2D heterostructure MoₓW₁₋ₓTe₂ (x = 0.5)/platinum diselenide by HSE06 with r2SCAN's spin-orbit shift => computed lower sheet's gap 1.741 eV, computed upper sheet's gap 1.286 eV